DFT results

BLYP gives CaPbF6 (calcium hexafluoroplumbate(IV)) (space group Fm-3m, no. 225) a cell volume (32 atoms) of 680.1 Å³ and a volume per atom of 21.25 Å³. r2SCAN+rVV10 predicts that CsKNi3As3 (space group Amm2, no. 38) has a conventional cell volume of 724.2 Å³ and a number of atoms in the cell of 32. PET-OMat-S (machine-learned potential) gives LaMnO3 (lanthanum manganese oxide) (space group R-3, no. 148) (remark: not the ground state) a cell volume V (hexagonal axes) of 373.3 Å³, a number of formula units Z of 6 and a volume per atom of 12.44 Å³. PBEsol0 gives BaLuCuSe3 (space group Cmcm, no. 63) a volume of the conventional unit cell of 585.4 Å³ and a number of formula units Z of 4. SCAN+rVV10 predicts that KLiZrF6 (space group P312, no. 149) has a volume of the conventional unit cell of 138.3 Å³ and a number of atoms in the cell of 9. r2SCAN predicts that kappa-aluminium oxide has a conventional cell volume (40 atoms) of 358.6 Å³. PET-OMat-S (machine-learned potential) predicts that ordered MgSe0.25Te0.75 (space group R3m, no. 160) has a cell volume (hexagonal axes, 24 atoms) of 781.3 Å³. r2SCAN predicts that TaCu (space group Pmmn, no. 59) has a unit cell volume (4 atoms) of 60.00 Å³. r2SCAN gives ZnAlInS2Te2 (space group C2, no. 5) a conventional cell volume (14 atoms) of 388.4 Å³. PBEsol predicts that Zr3Ta5C8 (space group R-3m, no. 166) has a unit cell volume (hexagonal axes) of 554.7 Å³ and a number of atoms in the cell of 48. r2SCAN gives Pb3S2Se (space group Immm, no. 71) a volume of the unit cell of 331.1 Å³, a number of atoms in the cell of 12 and a volume per atom of 27.59 Å³. r2SCAN gives Co6RhPd (space group Fm-3m, no. 225) a conventional cell volume (Z = 4) of 382.7 Å³. r2SCAN+rVV10 gives Ca2Sb (space group I4/mmm) a unit cell volume (12 atoms) of 374.0 Å³. r2SCAN+rVV10 predicts that BiSnO2Br (space group Cmcm, no. 63) has a unit cell volume of 383.4 Å³, a number of formula units Z of 4 and a volume per atom of 19.17 Å³. HSE06 gives behierite (tantalum orthoborate) a unit cell volume (Z = 4) of 211.2 Å³ and a volume per atom of 8.800 Å³. HSE06 predicts that Ir2Rh2Zn2AlIn (space group P-42m) has a conventional cell volume of 227.0 Å³, a number of formula units Z of 2 and a volume per atom of 14.19 Å³. MACE-MPA-0 (machine-learned potential) gives NbO2 (space group I41/amd) a unit cell volume of 154.0 Å³ and a number of formula units Z of 4. r2SCAN gives Pb4Sn4Se5STe2 (space group Fmm2) a unit cell volume of 1891 Å³ and a number of formula units Z of 4. r2SCAN predicts that GeC (space group Cmc21) has a cell volume (Z = 12) of 286.4 Å³. r2SCAN+D3(BJ) predicts that Nb3TeI7 (space group P3m1) has a unit-cell volume (11 atoms) of 353.6 Å³ and a volume per atom of 32.15 Å³. PBE predicts that Ti2V2Si3Ge (space group Pm, no. 6) has a unit-cell volume of 115.3 Å³ and a number of formula units Z of 1. MACE-MPA-0 (machine-learned potential) gives Pd2NiAu (space group R-3m, no. 166) a unit cell volume (hexagonal axes, 12 atoms) of 182.0 Å³. r2SCAN+rVV10 predicts that Ag2SnTeS2 (space group Cmc21) has a volume of the conventional unit cell of 641.8 Å³ and a number of formula units Z of 4. SevenNet-l3i5 (machine-learned potential) gives PbSbAsO6 (space group P-31c, no. 163) a cell volume of 256.7 Å³ and a number of formula units Z of 2.